cubic In12CoLa4 (Im-3m) was studied in r²SCAN, where its electric field gradient Vzz at La equals 4.99 ×10²¹ V/m², its quadrupole asymmetry parameter for lanthanum equals 0.05, its magnitude of the La quadrupole coupling constant equals 24.8 MHz, its highest La NQR frequency equals 5.32 MHz, its electric field gradient Vzz at Co equals -1.08 ×10²¹ V/m² and its quadrupole asymmetry parameter for cobalt equals 0.98.